DFT results

Mg4Ag3In (#123) / r2SCAN / Im ε_inter at ħω = 3 eV: 4.5 / Im ε_inter at ħω = 5 eV: 1.8
KAc2AlO5 (#140) / r2SCAN / electron occupation of the 3p subshell per potassium atom: 5.9 / centroid of the occupied K 3p PDOS (E_VBM = 0): -12.11 eV / electron occupation of the 3p subshell per aluminum atom: 0.7 / centroid of the occupied Al 3p PDOS (E_VBM = 0): -2.87 eV / electron occupation of the 6d subshell per actinium atom: 1.1 / centroid of the occupied Ac 6d PDOS (E_VBM = 0): -2.14 eV